formula  space group  system  method  minimum of the magnetic-ion character at the VBM and at the CBM (DMFT, 0 if gapless or if the gap is set by a wide band) [%]
barium calcium ruthenium oxide (Ba3CaRu2O9)  P63/mmc  double counting: following, bands: pbesol, kelvin: 600  PBEsol+DMFT at 600 K  48